Within r2SCAN+rVV10 with HSE06 band edges, P3121 GaPO4(0001) on P63/mmc BN(0001) is found to have a valence band step from the substrate to the film of -2.14 eV and a conduction band step from the substrate to the film of -0.946 eV.

an orthorhombic InGaN2(110) [wurtzite (10-10)]/wurtz-stannite Cu2CdSiSe4(110) heterostructure was studied in r2SCAN+rVV10 with HSE06 band edges, where its valence band step from the substrate to the film equals -0.361 eV and its conduction band step from the substrate to the film equals -0.340 eV.